Computed values

According to r²SCAN, monoclinic U2C2S (space group #15) has a distance to the convex hull of 0.0 meV atom⁻¹, a cohesive energy of 6.74 eV/atom, a Fermi-level density of states of 0.55 per eV per atom, a bare electronic specific heat coefficient γ of 6.50 mJ/(mol K²), a theoretical density of 10.35 g/cc and a ΔEf with SOC of -0.934 eV/atom.

According to r²SCAN, hexagonal LaRhPb (space group #189) has a distance to the convex hull of 0.0 meV atom⁻¹, a cohesive energy of 4.83 eV/atom, a Fermi-level density of states of 0.95 per eV per atom, a bare electronic specific heat coefficient γ of 6.75 mJ/(mol K²), a theoretical density of 10.35 g/cc and a ΔEf with SOC of -0.778 eV/atom.

At the r²SCAN level, triclinic CaPd7Au4 (space group #2) shows a distance to the convex hull of 21 meV atom⁻¹, a cohesive energy of 3.96 eV/atom, a Fermi-level density of states of 0.37 per eV per atom, a bare electronic specific heat coefficient γ of 10.4 mJ/(mol K²), a theoretical density of 13.26 g/cc and a ΔEf with SOC of -0.261 eV/atom.

At the r²SCAN level, tetragonal WMn4Al3 (space group #123) shows a distance to the convex hull of 101 meV atom⁻¹, a cohesive energy of 4.11 eV/atom, a Fermi-level density of states of 0.32 per eV per atom, a bare electronic specific heat coefficient γ of 6.00 mJ/(mol K²), a theoretical density of 7.61 g/cc and a ΔEf with SOC of -0.145 eV/atom.